Computed values

Zr2As2TeS in Imm2
functional: DFT-r2SCAN
zz component of the S electric-field-gradient tensor in its principal axis system: -0.93 ×10²¹ V/m²
η of the EFG at S: 0.73
magnitude of C_Q(S): 1.57 MHz
S NQR frequency ν_NQR (highest line): 0.849 MHz

C12H16CaCl2N4O4 in C2/c
functional: r2SCAN+rVV10 shifted to the HSE06 gap
index of refraction for b-polarized light (589 nm): 1.57
refractive index at 589 nm for light polarized at 43° to a: 1.82
refractive index (589 nm, 15° from c): 1.84

rock-salt calcium selenide in Fm-3m, Se_i, growth conditions giving the lowest defect formation energy
functional: r2SCAN+rVV10 with HSE06 band edges
formation energy at the VBM for charge state +2: 2.05 eV
formation energy at the VBM for charge state +1: 1.90 eV
formation energy at the VBM for charge state 0: 2.21 eV
formation energy at the VBM for charge state -1: 5.67 eV
formation energy at the VBM for charge state -2: 8.55 eV

Ni8GeP2 in Immm
functional: DFT-r2SCAN
interband imaginary permittivity ε″ at 3 eV: 9.7
interband imaginary permittivity ε″ at 5 eV: 7.7

TaFe5Pt6 in Cmmm
functional: r2SCAN with spin–orbit coupling
orbital contribution to the Ta magnetic moment with spins oriented along the c axis: -0.043 μB

Ba2NiSi3 in Fmmm
functional: DFT-r2SCAN
free-carrier plasma frequency: 2.69 eV
rms Fermi velocity ⟨v_F²⟩^(1/2): 3.11 ×10⁵ m/s
ρλ: 25.3 ×10⁻¹⁶ Ω m²
min. plasma freq.: 1.35 eV
plasma frequency along the direction where it is highest: 3.19 eV
ρλ along the most favorable axis: 18.1 ×10⁻¹⁶ Ω m²

Sr3Mg2Cu2As4 in P-3m1, Cu_Mg, growth conditions giving the lowest defect formation energy
functional: r2SCAN with HSE06 band edges
defect formation energy E^f for a mid-gap Fermi level: -0.16 eV

1:2 ordered perovskite barium magnesium niobate, Li_Mg, growth conditions giving the lowest defect formation energy
functional: r2SCAN with HSE06 band edges
formation energy at the VBM for charge state +2: -0.32 eV
formation energy at the VBM for charge state -1: 1.92 eV

RbTiF4 in P4/mbm
functional: r2SCAN+U
average volume per atom: 16.1 Å³ per atom

YCuSi in P63/mmc
functional: DFT-r2SCAN
linear strain along a (%) per 1% increase in volume: 0.20
relative change in cell parameter c (%) for a relative volume change of 1%: 0.61

CoSc2TiO6 in R3, at 600 K
functional: r2SCAN+U
phononic part of the thermal conductivity: 4.2 W/mK
monoisotopic lattice thermal conductivity: 4.2 W/mK
lattice contribution to the thermal conductivity with 100 nm grains: 3.3 W/mK
thermal diffusivity of the lattice: 1.2 mm²/s
isochoric volumetric heat capacity: 3.49 MJ/(m³ K)
heat-capacity-weighted mean anharmonic linewidth relative to frequency (%): 4.7

GeSeTe in Immm, at a pressure of 3 GPa
functional: r2SCAN+D3(BJ)
distance from tellurium to the furthest atom in its first coordination sphere: 2.578 Å
relative change in volume ΔV/V_0: -8.183 %

Rb3TaSe3Te in Cmc2_1
functional: SCAN
computed smallest valence-to-conduction band gap at the same k-point: 2.224 eV

Cmcm ZrTe5(010) on Pm-3m ZrRu(111)
functional: r2SCAN+rVV10
work per unit area to separate the interface into two free surfaces: 2.47 J m-2
shortest nearest-neighbour distance across the interface: 2.67 Å
contact potential difference: 0.396 eV

Rb2K2AgAuP2 in Pm, (010) biaxial strain, ε_∥ = +1.5%, ε_⊥ = 0
functional: DFT-HSE06
computed smallest valence-to-conduction band gap at the same k-point: 1.737 eV
strain energy per atom: 2.135 meV/atom
mean in-plane stress σ_∥ (positive = tensile): 0.764 GPa

monoclinic zirconia, Al_Zr-Ge_Zr
functional: DFT-r2SCAN
binding energy E_b (Al_Zr[0] + Ge_Zr[0] -> (Al_Zr-Ge_Zr)[0], energy cost of separating the pair): 0.38 eV
binding energy E_b (Al_Zr[-] + Ge_Zr[0] -> (Al_Zr-Ge_Zr)[-], energy cost of separating the pair): 0.25 eV
binding energy E_b (Al_Zr[-] + Ge_Zr[2-] -> (Al_Zr-Ge_Zr)[3-], energy cost of separating the pair): 0.05 eV

MgSc2Au4In, slab cut parallel to the (11-20) plane, thickness ≈ 12 Å, indexed as {110} in the underlying cubic cell, Sn substituted for the outermost In
functional: DFT-PBEsol
near-Fermi-level density of states (DOS, window half-width ≈ 0.2 eV): 0.536 states/eV per atom

amorphous Sn40Ga27In24Zn9 oxide
functional: r2SCAN with HSE06's shift
remark: a learned potential made the glass
optical constant n at 633 nm: 2.048

ordered CuGa0.5Al0.5Te2 in I-4, V_Te
functional: r2SCAN+rVV10 with HSE06 band edges
remark: further charges may be stable
(0/2-) thermodynamic transition level above the valence band edge: 0.94 eV
(0/2-) thermodynamic transition level below the conduction band edge: 0.65 eV

Ca3Y2Mg4 in P-3m1
functional: DFT-r2SCAN
unscreened Drude plasma energy: 3.00 eV
lowest of the three principal unscreened plasma energies: 2.91 eV
position of the lowest plasmon resonance: 10.23 eV
localised surface plasmon Q factor (−ε_1/ε_2) for 633 nm light: 0.49
opaque-surface solar absorptance α_sol: 37 %
T_lum (film thickness 10 nm): 42 %

NaCuAgPS4 in I-4
functional: DFT-r2SCAN
conduction-band effective mass: 0.27 m_e

C11b Cr2Al in I4/mmm, +1.6% biaxial strain in the (110) plane
functional: DFT-HSE06
lowest q = 0 optical phonon frequency ν_opt (minus sign if imaginary): 233.9 cm^-1

Cs2Na2USe4 in C2/m
functional: r2SCAN+rVV10
cohesive energy per atom: 3.75 eV per atom
density ρ: 5.02 g/cm3
formation energy E_f calculated with spin–orbit coupling (SOC): -1.459 eV per atom

Pb3(B3O7)(NO3) in Pnma
functional: r2SCAN0
computed E_gap: 5.57 eV

a-Ge0.08Sb0.28Te0.64
functional: r2SCAN+rVV10
remark: a learned potential made the glass
density ρ: 5.775 g/cm3
E-modulus: 21.865 GPa
average coordination number: 2.676
average bond length: 2.853 Å
ΔE_f: 0.014 eV per atom

Ti3SnO7 in P2_1/m, conduction-band electrons
functional: HSE06 with spin–orbit coupling
peak τ-scaled power factor σS²/τ at 300 K: 11 ×10¹⁰ W/(m K² s)
peak τ-scaled power factor σS²/τ at 600 K: 22 ×10¹⁰ W/(m K² s)
peak τ-scaled power factor σS²/τ at 900 K: 26 ×10¹⁰ W/(m K² s)

DyHI2 in R3m
functional: r2SCAN+rVV10
energy spacing of the two uppermost valence bands: 0.34 eV

ZrSe2Cl2 in C2/m, sheet, 1 layer
functional: PET-OMAD-S+D3(BJ) (machine-learned potential)
cleaving energy: 0.48 J m-2

HfSHBr in R3m, sheet, 2 layers
functional: DFT (LDA)
remark: doubtful
conduction band minimum below the vacuum level: 6.12 eV

K2PbThS4 in P2/m
functional: r2SCAN+rVV10 shifted to the HSE06 gap
computed absorption threshold measured from the band-gap energy: 1.00 eV
direct absorption onset at α = 10 μm⁻¹: 3.72 eV
α_direct at λ = 589 nm: 0.00 per μm
ideal solar cell efficiency η (thickness L = 0.5 μm, direct absorption): 1.6 %

ordered Ga0.5Al0.5As0.5Sb0.5 in Pmc2_1, under biaxial strain of +0.5% in the (100) plane
functional: PET-MAD-S 1.6+D3(BJ) (machine-learned potential)
average volume per atom: 25.7 Å³ per atom

TaVRu in P4/nmm
functional: DFT-r2SCAN
formation energy from the elements: -0.33 eV per atom